Computed values

Q: What does r²SCAN give for an Ag substitutional on Pd in Ca2PtPd [P4/mmm, #123] (1 out of 8)?
A: The cell length a is 4.930 Å, the lattice parameter c is 3.514 Å, the ⟨d_NN⟩ (dopant site, 8-fold coordination) is 3.080 Å and the change in average atomic volume is 0.862 %.